With GGA-PBEsol, we obtain for MgHfO3 (R32) a wavenumber of the lowest-lying optical phonon at the Brillouin zone centre (negative if imaginary) of 158.6 cm⁻¹, a ⟨ε_∞⟩ of 4.019, an isotropic average of the lattice thermal conductivity tensor at 300 K of 10.52 W/(m·K), a 300 K lattice thermal conductivity (LTC) transverse to the c axis of 9.461 W/(m·K), a c-axis lattice thermal conductivity at 300 K of 12.64 W/(m·K) and a κ_l,avg (300 K, no isotope scattering) of 10.58 W/(m·K). With GGA-PBEsol, we obtain for GaB3Sb2As2 (#8) a wavenumber of the lowest-lying optical phonon at the Brillouin zone centre (negative if imaginary) of 34.15 cm⁻¹.